{"formula": "Rb4OBrI", "sg": "I4mm, no. 107", "xc": "r²SCAN+D3(BJ)-ATM", "unit cell volume (Z = 2) [Å³]": 526.0}
{"formula": "beta-quartz germanium oxide", "xc": "PET-OMat-S (machine-learned potential)", "cell volume V [Å³]": 151.1, "number of atoms in the cell": 9, "volume per atom [Å³]": 16.79}
{"formula": "Sn4CuAg11", "sg": "Amm2, no. 38", "xc": "PET-OMat-S (machine-learned potential)", "unit cell volume [Å³]": 610.6, "number of atoms in the cell": 32}
{"formula": "BeMgGe2P3Sb", "sg": "P1, no. 1", "xc": "r2SCAN", "unit-cell volume [Å³]": 172.5, "number of formula units Z": 1, "volume per atom [Å³]": 21.57}